Crystal & Space group & Method & Result \\
\hline
triclinic C$_{10}$H$_{14}$B$_2$Cl$_4$MnN$_2$O$_4$ & P-1 & r²SCAN+rVV10 & largest spin moment within a sphere 4.42 μB \\
rhombohedral Hf$_2$Fe$_9$Al$_8$ & R-3m & r²SCAN & largest spin moment within a sphere 2.26 μB \\
hexagonal Y$_6$NiTe$_2$ & P-62m & r²SCAN+rVV10 & largest spin moment within a sphere 0.21 μB \\
rhombohedral NiPdF$_2$ & R-3m & r²SCAN+U+rVV10 & largest spin moment within a sphere 1.72 μB \\
monoclinic Ag$_2$CoF$_6$ & P2$_1$/c & r²SCAN+U & largest spin moment within a sphere 3.06 μB; best other order less best altermagnet -7.2 meV per magnetic atom \\
tetragonal MnFeSn$_4$ & I422 & r²SCAN & largest spin moment within a sphere 3.41 μB \\
monoclinic Ag$_3$GeF$_9$ & C2/c & r²SCAN & largest spin moment within a sphere 0.31 μB; best other order less best altermagnet -8.6 meV per magnetic atom \\
cubic La$_{12}$Fe$_6$In & Im-3 & r²SCAN & largest spin moment within a sphere 2.37 μB \\
Cs3HgMn2Cl9 & R-3m & r²SCAN+U+rVV10 & largest spin moment within a sphere 4.47 μB \\
monoclinic Bi$_2$NiTiO$_6$ & P2$_1$/c & r²SCAN+U & largest spin moment within a sphere 1.70 μB; best other order less best altermagnet -4.0 meV per magnetic atom \\
CsRbCo2Cl8 & P-1 & r²SCAN+U+rVV10 & largest spin moment within a sphere 2.85 μB \\
monoclinic TlCrP$_2$Se$_7$ & C2 & r²SCAN+rVV10 & largest spin moment within a sphere 2.84 μB \\
MgCuO2 & I41/amd & r²SCAN+U & largest spin moment within a sphere 0.69 μB; mean spin splitting in the top 1 eV of filled states 0.057 eV; mean spin splitting in the bottom 1 eV of empty states 0.036 eV; best other order less best altermagnet 2.4 meV per magnetic atom \\
TiNbO4 & I41md & r²SCAN+U & largest spin moment within a sphere 0.65 μB; best other order less best altermagnet -15 meV per magnetic atom \\
NbCoAuZn & P4mm & r²SCAN & largest spin moment within a sphere 1.53 μB \\
orthorhombic Hf$_2$ZrFeCu$_2$Al$_3$ & Amm2 & r²SCAN & largest spin moment within a sphere 1.64 μB \\